DFT results

r2SCAN meta-GGA predicts that orthorhombic RbKBeH₄ (rubidium potassium beryllium hydride) (space group Cmcm) has an EFG V_zz (Rb) of -4.94 ×10²¹ V/m², a η_Q(Rb) of 0.50, a Rb quadrupolar coupling constant C_Q (absolute value) of 16.0 MHz, a highest NQR transition frequency for Rb of 8.31 MHz, an EFG V_zz (K) of 2.77 ×10²¹ V/m² and a η_Q(K) of 0.19.
r2SCAN+rVV10 shifted to the HSE06 gap gives tetragonal Rb₂NaNbTe₄ (rubidium sodium niobium telluride) (space group I-42m) a n_∞ of 2.54, an electronic dielectric constant of 6.46, a refractive index at a wavelength of 589 nm of 3.11, a Δn(λ → ∞) of 0.018, a refractive-index anisotropy at 589 nm of 0.064 and a lowest photon energy with direct absorption coefficient α_dir ≥ 1 μm⁻¹ of 1.58 eV.
r2SCAN meta-GGA predicts that tetragonal F₂In₂O₅Sr₃ (space group I4/mmm) has an energy above the convex hull of 108 meV/atom, a cohesive energy E_c of 4.93 eV/atom and a mass per unit volume of 5.47 g/cm3.
r2SCAN with spin–orbit coupling gives monoclinic AgC₂O₂ (space group P2₁/c) a relaxation-time-normalized electrical conductivity of the undoped crystal along its most conductive axis at 900 K of 0.00054 ×10¹⁸ per Ω m s, a σ/τ (no doping, second principal direction, T = 900 K) of 0.00044 ×10¹⁸ per Ω m s and an electrical conductivity divided by relaxation time (undoped, third-best conducting axis, 900 K) of 0.00043 ×10¹⁸ per Ω m s.
HSE06 hybrid DFT predicts that KNaTiO3 (space group C2/c) has a calculated lowest direct bandgap of 5.51 eV, a mass per unit volume of 3.04 g/cm3 and a decomposition energy ΔE_d (compound minus competing phases) of -16 meV/atom.
r2SCAN meta-GGA predicts that tetragonal intermetallic YPt₆In (space group P4/mmm) has a DOS(E_F) of 0.73 per eV per atom.
r2SCAN meta-GGA predicts that orthorhombic BC₄KO₈ (space group Cmcm) has a band gap pressure coefficient of -57.3 meV/GPa, a calculated volume deformation potential of the band gap a_V of 0.83 eV, a calculated rate of change of the minimum vertical gap with the natural logarithm of volume of 0.79 eV and a bulk modulus under hydrostatic loading of 14.5 GPa.
r2SCAN meta-GGA predicts that orthorhombic BaAl₄O₇ (barium aluminum oxide) (space group Pmn2₁) (absolute temperature 300 K) has a median free path of the heat carriers of 3.0 nm, a median group speed of heat-conducting phonon modes of 2.1 km/s and a median phonon scattering time for heat-carrying modes of 1.6 ps.